SrCaTi2O6 in P4/mmm by rigid-ion Morse (force field) → unit cell volume 117.3 Å³, number of atoms in the cell 10, volume per atom 11.73 Å³
orthorhombic ordered Cs2AuP0.5As0.5 in Amm2 by rMS-RPBEl → cell volume 634.2 Å³, number of atoms in the cell 16
monoclinic Cs8Co2S5Br3 in Cm by r²SCAN → unit-cell volume (Z = 2) 1408 Å³
orthorhombic Ba2SnOS3 in Immm by r²SCAN → unit cell volume (Z = 2) 340.5 Å³, volume per atom 24.32 Å³